Computed values

According to DFT (r2SCAN), BeSnPSb (space group Cc) has a volume of the unit cell of 378.5 Å³ and a number of atoms in the cell of 16.
At the r²SCAN+rVV10 level, Cs2CuVS4 (space group Fddd, #70) shows a cell volume V of 1832 Å³ and a number of formula units Z of 8.
According to r²SCAN+U, Zn2FeRh3O8 (space group R-3m) has a volume of the conventional unit cell (hexagonal axes, 42 atoms) of 459.1 Å³.
According to SevenNet-l3i5 (machine-learned potential), Pb2SeTe (space group Pmmn) has a conventional cell volume (8 atoms) of 263.5 Å³.